{"formula": "Rb2ScSbSe4", "sg": "P2/m", "xc": "r2SCAN meta-GGA", "average distance from the Se site to its 3 nearest neighbors [Å]": 2.827}